Task: estimate the EAM (force field) result for body-centered cubic W (uniaxial strain ε = -0.5% along [110]).
Answer: strain energy per atom 0.498 meV per atom and tension-positive uniaxial stress -2.065 GPa

Task: estimate the MACE-MPA-0 (machine-learned potential) result for ScAgCu2F8 [I-4] (+2.4% biaxial strain in the (001) plane).
Answer: strain energy per atom 5.637 meV per atom and half-trace of the in-plane stress tensor (compression negative) 2.927 GPa

Q: What does PET-MAD-S 1.6 (machine-learned potential) give for Al3Sb2As [Cmcm] (+1.2% uniaxial strain along [001])?
A: The strain energy per atom is 0.633 meV per atom and the tension-positive uniaxial stress is 0.817 GPa.

Task: estimate the non-SCC DFTB (tight binding) result for SiO2 [P1] (uniaxial strain ε = -1% along [100]).
Answer: strain energy per atom 0.536 meV per atom and tension-positive uniaxial stress -1.053 GPa

Q: What does r²SCAN+D4 give for In2O3 [C2/m] (+3% uniaxial strain along [100])?
A: The strain energy per atom is 2.818 meV per atom and the tension-positive uniaxial stress is 1.340 GPa.

Task: estimate the DFT-r2SCAN result for PbSrGe2O6 [Fm-3m] (uniaxial strain ε = -1.5% along [111]).
Answer: strain energy per atom 3.229 meV per atom and tension-positive uniaxial stress -5.846 GPa

Task: estimate the DFT-PBEsol result for Sn2CN4 [Aea2] (+2.4% uniaxial strain along [001]).
Answer: strain energy per atom 2.677 meV per atom and tension-positive uniaxial stress 1.896 GPa

Q: What does DFT-r2SCAN give for Bi2CaSr2 [Cmc21] ((001) plane strained biaxially by +3%) (remark: doubtful: it relaxed to a cell whose proportions differ from the given one's by over 8%)?
A: The strain energy per atom is 7.529 meV per atom and the half-trace of the in-plane stress tensor (compression negative) is 0.923 GPa.

Q: What does PET-MAD-S 1.6+D3(BJ) (machine-learned potential) give for ZrHfO4 [Pmmn] (+2.25% shear, axes [010] and [100])?
A: The strain energy per atom is 3.164 meV per atom and the shear stress is 4.018 GPa.

Task: estimate the PET-OMat-S (machine-learned potential) result for Ta4NiIr7 [C2/m] (+2% biaxial strain in the (001) plane).
Answer: strain energy per atom 17.15 meV per atom and half-trace of the in-plane stress tensor (compression negative) 8.512 GPa

Q: What does DFT-HSE06 give for In4AsPBi2 [I-4] ((001) plane strained biaxially by +1.5%)?
A: The strain energy per atom is 2.437 meV per atom and the half-trace of the in-plane stress tensor (compression negative) is 0.825 GPa.

Task: estimate the PET-OMat-S (machine-learned potential) result for Ga3Co2Mg2 [C2/m] ((001) plane strained biaxially by +1%).
Answer: strain energy per atom 1.019 meV per atom and half-trace of the in-plane stress tensor (compression negative) 1.004 GPa

Q: What does MACE-MPA-0 (machine-learned potential) give for rhombohedral FeBiO3 [R3c] ((0001) plane strained biaxially by -3%)?
A: The strain energy per atom is 21.45 meV per atom and the half-trace of the in-plane stress tensor (compression negative) is -8.753 GPa.

Q: What does DFT-PBEsol give for GaInS3 [P61] ((0001) plane strained biaxially by -1%)?
A: The strain energy per atom is 1.148 meV per atom and the half-trace of the in-plane stress tensor (compression negative) is -0.642 GPa.

Task: estimate the DFT-r2SCAN result for HgSb2SeSCl2 [Cm] (-2% biaxial strain in the (100) plane).
Answer: strain energy per atom 2.513 meV per atom and half-trace of the in-plane stress tensor (compression negative) -0.642 GPa

Q: What does DFT-PBEsol give for GaY3Se4S2 [P1] ((001) biaxial strain, ε∥ = +3.6%, ε⊥ = 0)?
A: The strain energy per atom is 24.02 meV per atom and the half-trace of the in-plane stress tensor (compression negative) is 4.284 GPa.

Task: estimate the PET-MAD-S 1.6+D3(BJ) (machine-learned potential) result for Cd4PbSe5 [Imm2] (uniaxial strain ε = -1.5% along [001]).
Answer: strain energy per atom 0.229 meV per atom and tension-positive uniaxial stress -0.161 GPa

Q: What does WC give for moissanite-6H (SiC) ((0001) plane strained biaxially by +2.4%)?
A: The strain energy per atom is 20.83 meV per atom and the half-trace of the in-plane stress tensor (compression negative) is 12.92 GPa.

Q: What does MACE-MPA-0 (machine-learned potential) give for GaIn3N2Sb2 [Pm] (+1.2% uniaxial strain along [001]) (remark: doubtful: it relaxed to a cell whose proportions differ from the given one's by over 8%)?
A: The strain energy per atom is 0.442 meV per atom and the tension-positive uniaxial stress is 0.481 GPa.

Q: What does DFT-r2SCAN give for MgBaAsBr [P4/nmm] ((110) plane strained biaxially by -2%)?
A: The strain energy per atom is 5.676 meV per atom and the half-trace of the in-plane stress tensor (compression negative) is -1.593 GPa.

Q: What does DFT-PBEsol give for Cu4Ge2TeSSe4 [Cm] ((010) biaxial strain, ε∥ = -3%, ε⊥ = 0)?
A: The strain energy per atom is 21.23 meV per atom and the half-trace of the in-plane stress tensor (compression negative) is -5.512 GPa.

Task: estimate the DFT-PBEsol result for PdSe2 [Pa-3] (uniaxial strain ε = -1% along [010]).
Answer: strain energy per atom 0.199 meV per atom and tension-positive uniaxial stress -0.519 GPa

Q: What does r²SCAN+rVV10 give for PtSCl2 [P-1] ((100) plane strained biaxially by +1.2%)?
A: The strain energy per atom is 0.374 meV per atom and the half-trace of the in-plane stress tensor (compression negative) is 0.315 GPa.

Task: estimate the rigid-ion Morse (force field) result for Mg2GeO4 [Fd-3m] (-3% uniaxial strain along [001]).
Answer: strain energy per atom 5.148 meV per atom and tension-positive uniaxial stress -5.209 GPa

Task: estimate the DFT-PBEsol result for HgZnS2 [Pmn21] ((001) biaxial strain, ε∥ = +1.5%, ε⊥ = 0).
Answer: strain energy per atom 4.860 meV per atom and half-trace of the in-plane stress tensor (compression negative) 2.188 GPa

Q: What does optB88-vdW give for CaMgSe2 [P4/mmm] (-1% biaxial strain in the (100) plane)?
A: The strain energy per atom is 1.757 meV per atom and the half-trace of the in-plane stress tensor (compression negative) is -1.189 GPa.

Q: What does DFT-r2SCAN give for Al2CoIr [P4/mmm] ((001) plane strained biaxially by +2%) (remark: doubtful)?
A: The strain energy per atom is 12.23 meV per atom.

Q: What does rVV10 give for GaCl [C2/m] (+3.6% shear, axes [100] and [010]) (remark: doubtful: it relaxed to a cell whose proportions differ from the given one's by over 8%)?
A: The strain energy per atom is 1.196 meV per atom and the shear stress is 0.389 GPa.

Q: What does SevenNet-l3i5 (machine-learned potential) give for NbTaLa2O8 [C2] ((100) plane strained biaxially by -1.5%)?
A: The strain energy per atom is 3.247 meV per atom and the half-trace of the in-plane stress tensor (compression negative) is -2.577 GPa.

Task: estimate the PET-MAD-S 1.6 (machine-learned potential) result for tetragonal MoGe2 (+1.5% shear, axes [001] and [100]).
Answer: strain energy per atom 1.591 meV per atom and shear stress 2.269 GPa

Task: estimate the PET-OMAD-S (machine-learned potential) result for ZrHfN2 [C2/m] ((001) plane strained biaxially by -0.5%).
Answer: strain energy per atom 0.825 meV per atom and half-trace of the in-plane stress tensor (compression negative) -2.296 GPa

Q: What does MACE-MPA-0 (machine-learned potential) give for LiNbO3-type MgTiO3 [R3c] (-1% biaxial strain in the (10-10) plane)?
A: The strain energy per atom is 1.839 meV per atom and the half-trace of the in-plane stress tensor (compression negative) is -2.813 GPa.